Calculations on a-Si-La-O (cation ratio Si:La = 90:10) with r2SCAN+rVV10 (remark: a learned potential made the glass; the cells have voids; this method failed its lab check; its conductivities tend to be low) yield an Allen-Feldman thermal conductivity at 600 K of 1.03 W/m·K.
With r2SCAN+rVV10, we obtain for a-SiB0.639 (mass density 2.450 g cm⁻³) (remark: a learned potential made the glass; this method failed its lab check; its conductivities tend to be low) an Allen-Feldman thermal conductivity at 100 K of 0.414 W/m·K, an Allen-Feldman thermal conductivity at 150 K of 0.569 W/m·K, an Allen-Feldman thermal conductivity at 200 K of 0.661 W/m·K, an Allen-Feldman thermal conductivity at 250 K of 0.717 W/m·K, an Allen-Feldman thermal conductivity at 400 K of 0.794 W/m·K and an Allen-Feldman thermal conductivity at 500 K of 0.815 W/m·K.
Calculations on a-Ge2S3 with r2SCAN+rVV10 (remark: a learned potential made the glass; this method failed its lab check; its conductivities tend to be low) yield an Allen-Feldman thermal conductivity at 100 K of 0.192 W/m·K, an Allen-Feldman thermal conductivity at 150 K of 0.216 W/m·K, an Allen-Feldman thermal conductivity at 200 K of 0.230 W/m·K, an Allen-Feldman thermal conductivity at 250 K of 0.237 W/m·K, an Allen-Feldman thermal conductivity at 400 K of 0.247 W/m·K and an Allen-Feldman thermal conductivity at 500 K of 0.250 W/m·K.
With r2SCAN+rVV10, we obtain for a-Te-Si-In (22 at.% Si and 17 at.% In, balance Te) (remark: a learned potential made the glass; this method failed its lab check; its conductivities tend to be low) an Allen-Feldman thermal conductivity at 600 K of 0.118 W/m·K.
With r2SCAN+rVV10, we obtain for amorphous Si63Al37 oxynitride with 19% N (remark: a learned potential made the glass; this method failed its lab check; its conductivities tend to be low) an Allen-Feldman thermal conductivity at 100 K of 0.464 W/m·K, an Allen-Feldman thermal conductivity at 150 K of 0.695 W/m·K, an Allen-Feldman thermal conductivity at 200 K of 0.864 W/m·K, an Allen-Feldman thermal conductivity at 250 K of 0.987 W/m·K, an Allen-Feldman thermal conductivity at 400 K of 1.20 W/m·K and an Allen-Feldman thermal conductivity at 500 K of 1.28 W/m·K.
Calculations on a-IGZO (Zn:In:Ga = 63:24:13) with r2SCAN+rVV10 (remark: a learned potential made the glass; this method failed its lab check; its conductivities tend to be low) yield an Allen-Feldman thermal conductivity at 100 K of 0.459 W/m·K, an Allen-Feldman thermal conductivity at 150 K of 0.585 W/m·K, an Allen-Feldman thermal conductivity at 200 K of 0.668 W/m·K, an Allen-Feldman thermal conductivity at 250 K of 0.724 W/m·K, an Allen-Feldman thermal conductivity at 400 K of 0.808 W/m·K and an Allen-Feldman thermal conductivity at 500 K of 0.833 W/m·K.
Calculations on a-Ga-Sn-Zn-O (cation ratio Ga:Sn:Zn = 43:40:17) with r2SCAN+rVV10 (remark: a learned potential made the glass; this method failed its lab check; its conductivities tend to be low) yield an Allen-Feldman thermal conductivity at 600 K of 0.937 W/m·K.
With r2SCAN+rVV10, we obtain for amorphous Hf95Si5 oxynitride with 50% N (remark: a learned potential made the glass; this method failed its lab check; its conductivities tend to be low) an Allen-Feldman thermal conductivity at 100 K of 0.413 W/m·K, an Allen-Feldman thermal conductivity at 150 K of 0.562 W/m·K, an Allen-Feldman thermal conductivity at 200 K of 0.681 W/m·K, an Allen-Feldman thermal conductivity at 250 K of 0.770 W/m·K, an Allen-Feldman thermal conductivity at 400 K of 0.918 W/m·K and an Allen-Feldman thermal conductivity at 500 K of 0.965 W/m·K.
Calculations on a-Nb-Hf-Zr-O (cation ratio Nb:Hf:Zr = 39:33:28) with r2SCAN+rVV10 (remark: a learned potential made the glass; this method failed its lab check; its conductivities tend to be low) yield an Allen-Feldman thermal conductivity at 100 K of 0.413 W/m·K, an Allen-Feldman thermal conductivity at 150 K of 0.580 W/m·K, an Allen-Feldman thermal conductivity at 200 K of 0.705 W/m·K, an Allen-Feldman thermal conductivity at 250 K of 0.797 W/m·K, an Allen-Feldman thermal conductivity at 400 K of 0.950 W/m·K and an Allen-Feldman thermal conductivity at 500 K of 0.999 W/m·K.
Calculations on a-La21.3Al17.1Hf4.3O39.5N17.8 with r2SCAN+rVV10 (remark: a learned potential made the glass; this method failed its lab check; its conductivities tend to be low) yield an Allen-Feldman thermal conductivity at 100 K of 0.373 W/m·K, an Allen-Feldman thermal conductivity at 150 K of 0.513 W/m·K, an Allen-Feldman thermal conductivity at 200 K of 0.615 W/m·K, an Allen-Feldman thermal conductivity at 250 K of 0.687 W/m·K, an Allen-Feldman thermal conductivity at 400 K of 0.800 W/m·K and an Allen-Feldman thermal conductivity at 500 K of 0.835 W/m·K.
With r2SCAN+rVV10, we obtain for a-Ge-Te-Sb-Sn (30 at.% Te, 15 at.% Sb and 5 at.% Sn, balance Ge) (remark: a learned potential made the glass; this method failed its lab check; its conductivities tend to be low) an Allen-Feldman thermal conductivity at 600 K of 0.185 W/m·K.
Calculations on a-Si29.7Zr9.9O23N37.5 with r2SCAN+rVV10 (remark: a learned potential made the glass; this method failed its lab check; its conductivities tend to be low) yield an Allen-Feldman thermal conductivity at 600 K of 1.21 W/m·K.